Calculated properties

1. MgB12C2 (Imma), temperature: 300: Boltzmann equation in r²SCAN mean phonon thermal conductivity at 300 K calculated with the r2SCAN functional 40.8 W/m-K, κ_lat along the lowest-conductivity axis (T = 300 K, BTE, r²SCAN) 27.06 W/m-K, lattice thermal conductivity anisotropy ratio κ_max/κ_min at 300 K (BTE, r2SCAN) 1.77, mean ratio of phonon line width to phonon frequency at 300 K (DFT-BTE, r2SCAN) 0.27 %, fractional contribution of intermode tunnelling to κph at T = 300 K from the phonon Boltzmann equation in r2SCAN 1.39 %
2. CuPN2 (R-3m), temperature: 300: Boltzmann equation in r²SCAN mean phonon thermal conductivity at 300 K calculated with the r2SCAN functional 121.6 W/m-K, κ_lat along the lowest-conductivity axis (T = 300 K, BTE, r²SCAN) 118.83 W/m-K, lattice thermal conductivity anisotropy ratio κ_max/κ_min at 300 K (BTE, r2SCAN) 1.07, mean ratio of phonon line width to phonon frequency at 300 K (DFT-BTE, r2SCAN) 0.46 %, fractional contribution of intermode tunnelling to κph at T = 300 K from the phonon Boltzmann equation in r2SCAN 0.36 %
3. radium sulfide (RaS) (Fm-3m), temperature: 300: Boltzmann equation in r²SCAN mean phonon thermal conductivity at 300 K calculated with the r2SCAN functional 6.53 W/m-K, κ_lat along the lowest-conductivity axis (T = 300 K, BTE, r²SCAN) 6.53 W/m-K, lattice thermal conductivity anisotropy ratio κ_max/κ_min at 300 K (BTE, r2SCAN) 1.00, mean ratio of phonon line width to phonon frequency at 300 K (DFT-BTE, r2SCAN) 3.63 %, fractional contribution of intermode tunnelling to κph at T = 300 K from the phonon Boltzmann equation in r2SCAN 0.80 %
4. magnesium hafnium oxide (MgHfO3) (R-3), temperature: 300: Boltzmann equation in r²SCAN mean phonon thermal conductivity at 300 K calculated with the r2SCAN functional 9.41 W/m-K, κ_lat along the lowest-conductivity axis (T = 300 K, BTE, r²SCAN) 9.35 W/m-K, lattice thermal conductivity anisotropy ratio κ_max/κ_min at 300 K (BTE, r2SCAN) 1.02, mean ratio of phonon line width to phonon frequency at 300 K (DFT-BTE, r2SCAN) 1.74 %, fractional contribution of intermode tunnelling to κph at T = 300 K from the phonon Boltzmann equation in r2SCAN 3.32 %